{"compound": "Ba2PdAu2", "space_group": "Cmcm", "method": "r²SCAN", "cell volume [Å³]": 594.2, "number of formula units Z": 4}
{"compound": "Ge1 Li2 Pt4 Si1", "space_group": "P4/mmm", "method": "r2SCAN+rVV10", "unit cell volume [Å³]": 106.4, "number of formula units Z": 1}
{"compound": "beta-H₂CdO₂", "method": "PBEsol+D3", "conventional cell volume [Å³]": 46.11, "number of formula units Z": 1}
{"compound": "In5 P3 Sb2", "space_group": "Imm2", "method": "PET-OMat-S (machine-learned potential)", "unit cell volume [Å³]": 602.3, "number of formula units Z": 2, "volume per atom [Å³]": 30.11}
{"compound": "ScFePd2", "space_group": "I4/mmm", "method": "r²SCAN", "unit-cell volume (Z = 2) [Å³]": 126.2, "volume per atom [Å³]": 15.77}
{"compound": "Hf₁₀AgSb₅ (hafnium silver antimonide)", "space_group": "I422", "method": "r²SCAN", "cell volume (Z = 2) [Å³]": 678.7, "volume per atom [Å³]": 21.21}
{"compound": "wulfenite (PbMoO₄)", "space_group": "I4₁/a", "method": "r²SCAN", "cell volume V [Å³]": 359.0, "number of atoms in the cell": 24, "volume per atom [Å³]": 14.96}
{"compound": "Bi3SbSeTe5", "space_group": "Cm", "method": "r2SCAN+D3(BJ)", "volume of the conventional unit cell [Å³]": 670.8, "number of formula units Z": 2, "volume per atom [Å³]": 33.54}
{"compound": "zircon-type ScVO₄", "method": "MS2", "cell volume (Z = 4) [Å³]": 285.5}
{"compound": "CaAgBi intermetallic", "space_group": "P6₃mc", "method": "GGA-PBEsol", "cell volume (Z = 2) [Å³]": 153.9}
{"compound": "hexagonal-diamond Ge", "space_group": "P63/mmc", "method": "GGA-PBE", "volume of the unit cell (4 atoms) [Å³]": 95.83}
{"compound": "Ti₅Cr intermetallic", "space_group": "P1̄", "method": "OFR2", "unit cell volume [Å³]": 95.13, "number of atoms in the cell": 6}
{"compound": "In₂AlN₃ (indium aluminum nitride)", "space_group": "P6₃mc", "method": "GGA-PBEsol", "cell volume V [Å³]": 165.1, "number of formula units Z": 2}
{"compound": "La₃Cr₂N₆ (lanthanum chromium nitride)", "space_group": "I4/mmm", "method": "r²SCAN", "unit cell volume (22 atoms) [Å³]": 296.6}
{"compound": "In5GaSb6", "space_group": "C2", "method": "r2SCAN+D4", "conventional cell volume [Å³]": 808.3, "number of formula units Z": 2, "volume per atom [Å³]": 33.68}
{"compound": "Ca₂AuPb intermetallic", "space_group": "P4/mmm", "method": "r²SCAN", "unit cell volume (Z = 2) [Å³]": 211.7}
{"compound": "Al1 In1 P1 Sb1", "space_group": "R3m", "method": "SevenNet-l3i5 (machine-learned potential)", "cell volume (hexagonal axes, 12 atoms) [Å³]": 342.2}
{"compound": "LiGaGe₆ (lithium gallium germanide)", "space_group": "P6₁", "method": "r2SCAN+rVV10", "volume of the unit cell [Å³]": 1052, "number of atoms in the cell": 48}
{"compound": "CsGeBiI6", "space_group": "P312", "method": "HSE06", "unit-cell volume (Z = 1) [Å³]": 467.2}
{"compound": "AgGaTe₂ (silver gallium telluride)", "space_group": "I4̄2d", "method": "r²SCAN", "volume of the unit cell [Å³]": 490.4, "number of atoms in the cell": 16, "volume per atom [Å³]": 30.65}
{"compound": "Ge2N2O", "space_group": "Cmc21", "method": "revPBE+D3(BJ)", "unit cell volume (Z = 4) [Å³]": 273.9}
{"compound": "FrK₄Br₅ (francium potassium bromide)", "space_group": "Immm", "method": "r2SCAN+rVV10", "unit cell volume [Å³]": 765.2, "number of atoms in the cell": 20}
{"compound": "Cd1 O1 Sr1 Te1", "space_group": "P6₃mc", "method": "r2SCAN+D3(BJ)-ATM", "unit cell volume (Z = 2) [Å³]": 204.7}
{"compound": "TaMo₂C₂ (tantalum molybdenum carbide)", "space_group": "Cmcm", "method": "r²SCAN", "unit cell volume [Å³]": 240.4, "number of formula units Z": 4}
{"compound": "α-Nb₂C", "space_group": "Pnma", "method": "PBE0", "cell volume [Å³]": 166.1, "number of formula units Z": 4}
{"compound": "CsLi2FeF6", "space_group": "R-3m", "method": "r2SCAN+U", "cell volume V (hexagonal axes, Z = 3) [Å³]": 432.3}
{"compound": "CaSnO3", "space_group": "R-3", "method": "r²SCAN", "volume of the unit cell (hexagonal axes, Z = 6) [Å³]": 404.1}
{"compound": "L10 AuCu", "method": "GGA-PBEsol", "unit-cell volume (Z = 1) [Å³]": 28.47, "volume per atom [Å³]": 14.23}
{"compound": "Sc2Y", "space_group": "I4/mmm", "method": "LDA", "unit cell volume [Å³]": 148.5, "number of atoms in the cell": 6, "volume per atom [Å³]": 24.75}
{"compound": "Na1 O2 Sb1", "space_group": "C2/c", "method": "MACE-MPA-0 (machine-learned potential)", "unit-cell volume [Å³]": 257.2, "number of atoms in the cell": 16}
{"compound": "Ta", "space_group": "Im3̄m", "method": "GGA-PBE", "cell volume V (2 atoms) [Å³]": 36.37}
{"compound": "TiNbNi2Cu", "space_group": "Ama2", "method": "MACE-MPA-0 (machine-learned potential)", "unit cell volume (Z = 8) [Å³]": 559.3}